Crystal & Space group & Functional & Energy above the convex hull [meV/atom] & Density [g/cc] & Spin-orbit-corrected formation energy per atom [eV per atom] \\
\hline
C$_{6}$H$_{18}$N$_{2}$O$_{10}$Te$_{2}$V$_{2}$ & #14 & r2SCAN+U+rVV10 & 208 & 2.85 & -0.746 \\